DFT results

1. Ti₂In₂O₇ (space group C2/m, No. 12), In vacancy defect (VIn): HSE transition level above valence band (+2/+1) 1.12 eV, transition level below conduction band (+2/+1) 3.74 eV, transition level above valence band (+1/0) 1.80 eV, transition level below conduction band (+1/0) 3.07 eV
2. zinc-blende boron arsenide, complex formed by As on the B site and Si substituting for B (AsB–SiB): r²SCAN transition level above valence band (+3/+2) 0.07 eV, transition level above valence band (+2/+1) 0.55 eV, transition level above valence band (+1/0) 1.08 eV, transition level above valence band (0/-1) 1.28 eV
3. cubic yttrium oxide, complex formed by Ge substituting for Y and an Y vacancy defect (GeY–VY): r²SCAN (remark: the host may rearrange around Ge_Y–v_Y(+1)) transition level above valence band (+1/-2) 0.95 eV
4. VK₃O₃S (space group P2₁/m, No. 11), interstitial O (Oᵢ): r²SCAN with HSE06 band edges transition level above valence band (+1/0) 0.65 eV, transition level below conduction band (+1/0) 3.68 eV, transition level above valence band (0/-1) 3.06 eV, transition level below conduction band (0/-1) 1.28 eV, transition level above valence band (-1/-2) 3.17 eV, transition level below conduction band (-1/-2) 1.16 eV
5. baddeleyite-type hafnium oxide, complex formed by Zr substituting for Hf and Zr substituting for Hf (ZrHf–ZrHf): r²SCAN transition level above valence band (0/-1) 4.61 eV
6. Ba3SnTeS4 (space group Cmcm), K on Ba's site, site 8f at 0 0.35 0.02: DD-RSH-CAM (remark: further charges may be stable) transition level above valence band (0/-1) 0.73 eV, transition level below conduction band (0/-1) 2.64 eV
7. LaHPo (space group P6̄m2, No. 187), Sr substituting for La (SrLa): r²SCAN with HSE06 band edges (remark: further charges may be stable) transition level above valence band (+1/-1) 0.85 eV, transition level below conduction band (+1/-1) 1.39 eV
8. Sc2Se3 (space group C2/m), Zr on Sc's site, site 4g at 0 0.33 0: r²SCAN with HSE06 band edges transition level above valence band (+1/0) 1.39 eV, transition level below conduction band (+1/0) 0.01 eV
9. BaAgSeF (space group P4/nmm), N on Se's site: HSE transition level above valence band (+1/0) 0.30 eV, transition level below conduction band (+1/0) 1.97 eV, transition level above valence band (0/-1) 1.22 eV, transition level below conduction band (0/-1) 1.05 eV
10. HgCdTe2 (space group P3m1), N on Te's site, site 1a at 0 0 0.37: HSE transition level above valence band (0/-1) 0.06 eV, transition level below conduction band (0/-1) 0.56 eV
11. ZnTiB₂O₆ (space group P2₁/c, No. 14), Zn vacancy defect (VZn): r²SCAN with HSE06 band edges transition level above valence band (+2/+1) 0.68 eV, transition level below conduction band (+2/+1) 3.70 eV, transition level above valence band (-1/-2) 1.15 eV, transition level below conduction band (-1/-2) 3.24 eV
12. amorphous SrTiO3, interstitial C, mean over sites: HSE (remark: this method failed its lab check; a learned potential made the glass) transition level above valence band (+2/-2) 3.71 eV, transition level below conduction band (+2/-2) 1.09 eV
13. chalcopyrite SnBeAs₂, C substituting for As (CAs): HSE transition level above valence band (0/-1) 0.03 eV, transition level below conduction band (0/-1) 1.31 eV
14. amorphous Si₃N₄, Ag substituting for Si (AgSi), mean value for the sites sampled: r²SCAN (remark: the same calculation in HSE06 failed its lab check in oxides; a learned potential made the glass) transition level above valence band (0/-1) 0.41 eV, transition level above valence band (-1/-2) 1.07 eV, transition level above valence band (-2/-3) 1.95 eV, transition level above valence band (0/-2) 0.74 eV
15. AgDy₃GeS₇ (space group P6₃, No. 173), Sb substituting for Ge (SbGe): HSE (remark: 4f levels left out) transition level above valence band (+1/0) 1.77 eV, transition level below conduction band (+1/0) 1.16 eV, transition level above valence band (0/-1) 1.81 eV, transition level below conduction band (0/-1) 1.12 eV
16. ullmannite-type IrSbSe, Br substituting for Se (BrSe): HSE (remark: further charges may be stable) transition level above valence band (+1/0) 1.87 eV, transition level below conduction band (+1/0) 0.04 eV